Calculated properties

MoNaO₂ (R3̄m, #166), temperature: 300 by r2SCAN+U (remark: without scattering by spins) => lattice thermal conductivity in its best direction at 300 K by the Boltzmann equation in r2SCAN+U 25.68 W/(m K), mean lattice thermal conductivity with one isotope of each element at 300 K by the Boltzmann equation in r2SCAN+U 21.11 W/(m K), lattice thermal conductivity along a at 300 K by the Boltzmann equation in r2SCAN+U 25.68 W/(m K), lattice thermal conductivity along b at 300 K by the Boltzmann equation in r2SCAN+U 25.68 W/(m K), lattice thermal conductivity along c at 300 K by the Boltzmann equation in r2SCAN+U 7.41 W/(m K)
V₂O₅ (C2/m, #12), temperature: 300 by r2SCAN+U+rVV10 => lattice thermal conductivity in its best direction at 300 K by the Boltzmann equation in r2SCAN+U 11.35 W/(m K), mean lattice thermal conductivity with one isotope of each element at 300 K by the Boltzmann equation in r2SCAN+U 7.31 W/(m K), share of the heat-carrying phonons' scattering that is by four-phonon collisions at 300 K by the Boltzmann equation in r2SCAN+U 10.5 %, free path beyond which half of the heat is carried at 300 K by the Boltzmann equation in r2SCAN+U 22.1 nm, lattice thermal conductivity along a at 300 K by the Boltzmann equation in r2SCAN+U 6.59 W/(m K), lattice thermal conductivity along b at 300 K by the Boltzmann equation in r2SCAN+U 11.35 W/(m K); vs expt.: V2O5 (Pmmn): thermal conductivity = 4.4 W/(m K) (298 K)
GaNi₂RbO₆ (C2/m, #12), temperature: 300 by r2SCAN+U => lattice thermal conductivity in its best direction at 300 K by the Boltzmann equation in r2SCAN+U 17.68 W/(m K), mean lattice thermal conductivity with one isotope of each element at 300 K by the Boltzmann equation in r2SCAN+U 12.67 W/(m K), share of the heat-carrying phonons' scattering that is by four-phonon collisions at 300 K by the Boltzmann equation in r2SCAN+U 9.9 %, free path beyond which half of the heat is carried at 300 K by the Boltzmann equation in r2SCAN+U 24.5 nm, lattice thermal conductivity along a at 300 K by the Boltzmann equation in r2SCAN+U 17.33 W/(m K), lattice thermal conductivity along b at 300 K by the Boltzmann equation in r2SCAN+U 17.68 W/(m K)